vdW-DF3-opt2 run on W-Zn-Al compound WZnAl₂ in Fmmm finished: volume of the conventional unit cell (16 atoms) = 234.2 Å³
DFT (r2SCAN) run on Ca₃SeS₂ in Immm finished: volume of the conventional unit cell (Z = 2) = 289.2 Å³
DFT-PBE run on alpha-Mg₃Sb₂ finished: volume of the conventional unit cell = 132.2 Å³, number of atoms in the cell = 5
LAK run on hexagonal ZnSe finished: volume of the conventional unit cell = 95.28 Å³, number of atoms in the cell = 4
mBEEF run on Ba2CaCdC4O12 in Pm finished: volume of the conventional unit cell = 274.1 Å³, number of formula units Z = 1
DFT-PBEsol run on Mg2CoZnCu2 in C2/m finished: volume of the conventional unit cell = 166.6 Å³, number of formula units Z = 2
DFT (r2SCAN) run on RbSc22C17 in P-1 finished: volume of the conventional unit cell (40 atoms) = 624.4 Å³
vdW-DF-cx run on B1 HfC finished: volume of the conventional unit cell (Z = 4) = 98.67 Å³